DFT results

[r2SCAN+rVV10] HfWS2Te2 [P3m1]: cell volume V (6 atoms) = 144.9 Å³, volume per atom = 24.14 Å³
[OFR2] CuAlSTe [I212121, orthorhombic]: volume of the conventional unit cell (16 atoms) = 355.6 Å³
[r2SCAN+rVV10] platinum rhodium selenide (Pt2RhSe6) [C2/m, monoclinic]: conventional cell volume = 362.2 Å³, number of atoms in the cell = 18
[DFT-PBEsol] Cd5Hg2S7 [R3m]: unit cell volume (hexagonal axes, Z = 3) = 1051 Å³
[DFT (r2SCAN)] Na5Mo7Si4N18 [P3m1, trigonal]: cell volume V = 364.8 Å³, number of atoms in the cell = 34
[r2SCAN+D4] silver mercury sulfide (Ag2HgS2) [Pnnm, orthorhombic]: unit cell volume (10 atoms) = 227.9 Å³
[DFT-PBEsol] tetragonal SrRuO3 [I4/mcm, tetragonal]: conventional cell volume = 237.6 Å³, number of formula units Z = 4
[DFT-PBEsol] Sn2SSeTe2 [P2, monoclinic]: volume of the conventional unit cell = 365.1 Å³, number of atoms in the cell = 12
[DFT-PBE] silver niobium oxide (AgNbO3) [Pm-3m, cubic]: cell volume = 63.52 Å³, number of formula units Z = 1, volume per atom = 12.70 Å³
[DFT-PBEsol] Rb4InHf3SbO12 [P3m1, trigonal]: unit cell volume = 297.8 Å³, number of formula units Z = 1, volume per atom = 14.18 Å³
[DFT (r2SCAN)] lithium zirconium cobalt silicide (LiZrCoSi) [F-43m, cubic]: unit cell volume (Z = 4) = 209.7 Å³, volume per atom = 13.10 Å³
[DFT-PBE] Sn2GeSi [Pm]: cell volume = 459.6 Å³, number of atoms in the cell = 16
[r2SCAN+rVV10] intermetallic Li6Ag2Sn [P-3m1, trigonal]: volume of the conventional unit cell (Z = 1) = 151.4 Å³
[DFT-PBE] Zr8Al2C3N3 [P-3m1, trigonal] (remark: doubtful): cell volume = 235.0 Å³, number of formula units Z = 1, volume per atom = 14.69 Å³
[MACE-MPA-0 (machine-learned potential)] NpSn3 [P4/mmm]: volume of the unit cell = 102.7 Å³, number of formula units Z = 1
[Stillinger-Weber (force field)] Hg2SSe [P-4m2, tetragonal]: conventional cell volume = 106.3 Å³, number of formula units Z = 1